Calculations on AgMgAsO4 (I-4) with r²SCAN yield an elastic stiffness C16 of 1.8 GPa.
Calculations on Mg3MnO4 (I4/mmm) with r2SCAN+U yield a density of states effective mass for electrons of 0.35 mₑ, an electron effective density of states (Nc) at 300 K of 5.2e+18 cm^-3, an energy offset of the next same-spin conduction band of 1.48 eV, a hole effective mass mh* of 2.3 mₑ, a DOS effective mass m*_DOS (holes) of 6.8 mₑ and a Nv at 300 K of 4.5e+20 cm^-3.
Calculations on Sc2Pd3Al9 (C2/c) with r²SCAN yield a magnetic moment of 0.07 μB per atom.
With r²SCAN, we obtain for a neutral Ti vacancy (V_{Ti}) in Ti10Ga6C (P-31m) (Wyckoff 2d, x = 1/3, y = 2/3, z = 0.5, titanium-rich growth) a ΔEf without atomic relaxation of 2.47 eV and a net moment change of 1.2 μ_B.
Calculations on AlSCl (C2/m) with r2SCAN+rVV10 yield an energy above the convex hull of 20 meV per atom, a cohesive energy per atom of 4.22 eV per atom and a volumetric mass density of 2.21 g/cm^3. In the lab, AlSCl (orthorhombic) shows a density of 1.87 g/cm³.
With r2SCAN+U+rVV10, we obtain for Rb2FeI4 (P21) a Weiss temperature of -6.6 K.
Calculations on holes in rock-salt CaS (Fm-3m) with HSE06+SOC yield a thermopower S with 1e+18 carriers/cm³ at 300 K of 516 μV/K, a thermopower S with 1e+19 carriers/cm³ at 300 K of 321 μV/K, a thermopower S with 1e+20 carriers/cm³ at 300 K of 150 μV/K and a thermopower S with 1e+21 carriers/cm³ at 300 K of 54 μV/K.
Calculations on a Sn-on-Al substitution (Sn_{Al}) (site 2 of 2) in InAlO3 (R3) (on 1 of 8 sublattice sites) with BEEF-vdW (remark: doubtful: the cell isn't fully relaxed) yield a theoretical maximum bandgap in the neighbourhood of the Fermi energy of 1.993 eV and a theoretical E_LUMO − E_HOMO of 0.000 eV.
With r2SCAN+rVV10 with HSE06 band edges, we obtain for the orthorhombic CrB(010)/perovskite SrBiO3(010) interface (remark: this method failed a lab check: a barrier's change between two metals on one substrate) an electron injection barrier of 0.27 eV and a hole injection barrier of 0.82 eV.
Calculations on PdCrO4 (Cmmm) with r2SCAN+U (remark: without LO-TO splitting) yield a highest Γ-point phonon frequency of 736 cm-1.
With MACE-MPA-0+D3(BJ) (machine-learned potential), we obtain for PbSbO2I (Cmcm) a Hill shear modulus of 19.38 GPa, an isotropic Young's modulus in the Voigt–Reuss–Hill (VRH) scheme of 51.28 GPa, a ν (Hill average) of 0.323, a polycrystalline longitudinal sound velocity of 3.154 km s⁻¹, a polycrystalline shear wave velocity of 1.612 km s⁻¹ and a Debye temperature from elastic wave velocities of 192.7 K.
With r²SCAN, we obtain for DyP5 (P21/m) (at a temperature of 300 K) a wavenumber below which modes carry 50% of the heat in a polycrystal with 100 nm grains of 71 cm-1 and a wavenumber below which modes carry 90% of the heat in a polycrystal with 100 nm grains of 174 cm-1.
With HSE06, we obtain for the vacancy–Cd complex (V_{Ga}–Cd_{Ga}) in gallium mononitride (GaN) (remark: Cd_Ga–v_Ga(+2) can rearrange into a lower defect; the host may rearrange around Cd_Ga–v_Ga(+2); Cd_Ga–v_Ga can rearrange into a lower defect) a pairing energy (positive means attraction) for Cd_{Ga}⁺ + V_{Ga}⁺ → (Cd_{Ga}–V_{Ga})²⁺ of 2.14 eV.
Calculations on CsIrSe2 (P63/mmc) (on the lattice of CsIrS2) with SOGGA11 (remark: without LO-TO splitting) yield a highest Γ-point phonon frequency of 252 cm-1.
With r²SCAN, we obtain for VNi6Pt5 (Immm) an EFG Vzz (V) of 3.29 ×10²¹ V/m², an asymmetry parameter η of the V EFG tensor of 0.31, a magnitude of e²qQ/h at the V site of 4.14 MHz and a highest ν_NQR(V) of 0.878 MHz.
With r2SCAN+rVV10, we obtain for BaCeAg2Cl8 (P-1) an effective mass of holes at an angle of 24° to [10−1] of 1.4 mₑ, a hole effective mass mh* at 17° from [010] of 5.2 mₑ and an effective mass of holes at an angle of 22° to [1−11] of 25 mₑ.
With r2SCAN with HSE06's shift, we obtain for glassy In0.82Zn0.13Sn0.05O1.46 (remark: a learned potential made the glass) an optical constant n at 633 nm of 2.157.
Calculations on MgMnS2 (R3m) with r²SCAN yield a conduction-band effective mass of 1.50 mₑ.
With PET-OMat-S (machine-learned potential), we obtain for TiCo2CuAlGa (Pmc21) (superlattice with 2/2 periodicity) a bulk elastic modulus of 140 GPa.
With r2SCAN+SOC, we obtain for Cs2Pb3Br8 (C2/m) a SOC-induced valence-band spin splitting of 0.00 meV, a spin-splitting coefficient αVB of 0.00 eV Å, a magnitude of the conduction-band spin splitting of 0.00 meV and a SOC-induced spin-splitting parameter α (conduction band) of 0.00 eV Å.
Calculations on CaIrZnGe2 (I-4m2) with r²SCAN yield a ħω_p of 4.24 eV, a Fermi-surface rms average of vF of 5.03 ×10⁵ m/s, a bulk resistivity × electron mean free path of 14.7 ×10⁻¹⁶ Ω m², a plasma frequency along the direction where it is lowest of 3.71 eV, a highest plasma frequency ωp in any direction of 4.48 eV and a resistivity–mean free path product along the best axis of 13.0 ×10⁻¹⁶ Ω m².
Calculations on ScPtP (Pnma) with HSE06+SOC yield a S_undoped(300 K) with DOS scattering of -15 μV/K, a S_undoped(600 K) with DOS scattering of -23 μV/K and a S_undoped(900 K) with DOS scattering of -29 μV/K.
With HSE03, we obtain for LaZn4In (Cmmm) (lattice fixed to that of LaCu4In) a theoretical Eg of 0.00 eV.
Calculations on Pd6Pt2Al (P42/mnm) with r²SCAN yield a worst-axis resistivity scaling figure of merit ρ0 × λ of 9.96 ×10⁻¹⁶ Ω m².
With r²SCAN, we obtain for Rh2GaAl (P4/mmm) an imaginary part of the interband dielectric function at 3 eV of 12 and an imaginary part of the interband dielectric function at 5 eV of 5.1.
With r²SCAN, we obtain for ScRuPdAl (F-43m) an absorption cross section per unit volume of a small sphere in water from 400 to 700 nm of 17 μm²/μm³ and an absorption cross section per unit volume of a small sphere in water from 700 to 1350 nm of 6.2 μm²/μm³.
Calculations on Lu3Si2N3O4 (I-4m2) with PBEsol (remark: without LO-TO splitting) yield a highest Γ-point phonon frequency of 971 cm-1.
Calculations on Mg3Rh2Cu (P4/mmm) with r²SCAN yield a worst-axis resistivity scaling figure of merit ρ0 × λ of 12.9 ×10⁻¹⁶ Ω m².
Calculations on Ba8Pt3Ag2 (C2/m) with r²SCAN yield a total DOS at the Fermi energy calculated with SOC of 0.52 per eV per atom.
Calculations on the (111) surface of Mn3Co20B6 (Fm-3m) (ending in MnCo6 over Co) with r²SCAN yield an electron work function of 4.67 eV.
With r²SCAN, we obtain for MoPd4Pt (P2/m) an EFG Vzz (Mo) of -4.09 ×10²¹ V/m², an asymmetry parameter η of the Mo EFG tensor of 0.97, a magnitude of e²qQ/h at the Mo site of 2.18 MHz and a highest ν_NQR(Mo) of 0.579 MHz.
With r²SCAN, we obtain for the vacancy–W complex (V_{Zn}–W_{In}) in indium gallium zinc oxide (InGaZnO4) (P2/m) (ordered alloy) a (2+/+) charge transition level above the VBM of -0.23 eV and a (+/0) charge transition level above the VBM of 1.97 eV.